Formula, Space group, Theory, Volume of the unit cell (hexagonal axes) [Å³], Number of atoms in the cell
Hg2Zn2SSe3, R3m, MACE-MPA-0 (machine-learned potential), 628.5, 24